* CrN (Immm, No. 71), (011) surface, a half-occupied layer of Cr termination above N: r2SCAN calculated surface gap 0.28 eV